Computed values

Formula  Symmetry  Theory  Result
tetragonal EuCo2P2  I4/mmm  DFT-r2SCAN  average QTAIM charge of Eu 1.40 e; average QTAIM charge of Co 0.10 e; average QTAIM charge of P -0.80 e
orthorhombic MnSi2  Fddd  r2SCAN+rVV10  ΔHf -0.15 eV/atom